Cs2HgSiTe4 (I-42m, No. 121)
functional: r2SCAN+rVV10
total spin moment per formula unit: 0.00 μB

WTi2Se6 (P-31m)
functional: HSE06
remark: another spin order may be lower
total spin moment per formula unit: 2.07 μB

ZrAgAl (Imma, No. 74)
functional: r2SCAN
total spin moment per formula unit: 1.12 μB

Pb2ZrSnO6 (R3, No. 146)
functional: r2SCANh
total spin moment per formula unit: 0.00 μB